Calculated properties

CoZnGe (Amm2) was studied in DFT-PBEsol, where its volume of the conventional unit cell (12 atoms) equals 171.5 Å³ and its volume per atom equals 14.29 Å³. Within DFT-r2SCAN, Si2O3F2 (P321, No. 150) is found to have a cell volume (7 atoms) of 107.2 Å³ and a volume per atom of 15.31 Å³. Within r2SCAN+rVV10, Zn2SnS4 (I-42m) is found to have a unit cell volume of 308.6 Å³, a number of atoms in the cell of 14 and a volume per atom of 22.04 Å³. Within SevenNet-0 (machine-learned potential), LiNa2SbO4 (P-6m2, No. 187) is found to have a unit cell volume (8 atoms) of 107.9 Å³.